formula & symmetry & case & theory & CIE b* & chroma √(a*² + b*²) & integrated solar absorptance A_sol of an optically flat surface [%] & T_vis (daylight, 10 nm thick film) [%] & width of the photon-energy interval showing hyperbolic behaviour [eV] & polarised reflectance contrast ΔR at 633 nm [points] \\
\hline
Ta₄CN & C2/m, monoclinic & wavelength: 633, thickness: 10 & r²SCAN & 3 & 3 & 43 & 24 & 0.00 & 1 \\
ZrCuSn₂ & P4/nmm, tetragonal & wavelength: 633, thickness: 10 & r²SCAN & 0.0 & 1 & 44 & 19 & 0.00 & 6 \\
Fe₈Al₃ & R3̄m, rhombohedral & wavelength: 633, thickness: 10 & r²SCAN & 8 & 8 & 38 & 26 & 0.00 & 2 \\